{"compound": "trigonal Sc₃HfGa₂C₂", "space_group": "P3m1", "method": "DFT (r2SCAN)", "unit cell volume (Z = 1) [Å³]": 135.1}
{"compound": "orthorhombic Nb₃InN", "space_group": "Cmcm", "method": "DFT (r2SCAN)", "unit cell volume (20 atoms) [Å³]": 320.2, "volume per atom [Å³]": 16.01}